Formula & Space group & Functional & Remark & Total spin moment [μB/formula unit] \\
\hline
MnPd2O6 & P-31m & r2SCAN+rVV10+SOC & - & 3.00 \\
orthorhombic Mo₈IrSc₁₅O₄₈ & Fmm2 & r2SCAN & - & 0.00 \\
orthorhombic WTa₂B₅ & Amm2 & PBE & - & 0.00 \\
tetragonal NiPd₉Sb₂ & P4/mmm & mBEEF & another spin order may be lower & 1.94 \\
hexagonal AlTa₃B₈ & P6/mmm & r2SCAN & - & 0.00 \\
Co4InTl & P-6m2 & LDA & another spin order may be lower & 3.72 \\
orthorhombic Zn₂₂Cd₅O₂₇ & Imm2 & PBE0 & - & 0.00 \\
orthorhombic AlTiO₃ & Pnma & HSE06 & other calculations of this phase find no net moment & 1.0 \\
monoclinic Sn₃PbO₈ & C2/c & r2SCAN+rVV10 & - & 0.00 \\
KLi3P & P-3m1 & r2SCAN+rVV10 & - & 0.00 \\
orthorhombic AuPdCoFe & Pmmm & revPBE & another spin order may be lower & 5.18 \\
hexagonal NiCo₂Mo₃ & P6̄m2 & vdW-DF-C09 & another spin order may be lower & 0.57 \\
monoclinic SnGeO₂F₄ & C2/m & r2SCAN+rVV10 & - & 0.00 \\
monoclinic Fe₂CrI₆ & C2/m & PBEsol+SOC & another spin order may be lower & 11.20 \\
monoclinic In₅Pd₇ & C2/m & r2SCAN & - & 0.00 \\
monoclinic Cr₂K₂Sb₂O₇ & C2/m & r2SCAN & - & 0.00 \\
tetragonal (NH₄)₂CuBr₄·2H₂O & P4₂/mnm & r2SCAN+rVV10 & - & 1.00 \\
hexagonal FePd₃ & P6₃/mmc & WC & - & 4.18 \\
tetragonal BiBa₂KI₂ & P4/mmm & r2SCAN+rVV10 & - & 0.00 \\
orthorhombic Zn₂Tm & Imma & HSEsol & other calculations of this phase find no net moment & 2.06 \\
tetragonal RbC₂H & P4/nmm & r2SCAN+rVV10 & - & 0.00 \\
monoclinic Al₂InP₃ & Cc & HSE06 & - & 0.00 \\
Ba2MgMo4O10(SeO3)4 & P1 & r2SCAN+U & - & 2.00 \\
Y3Ni2 & Cmmm & r2SCAN & - & 0.6 \\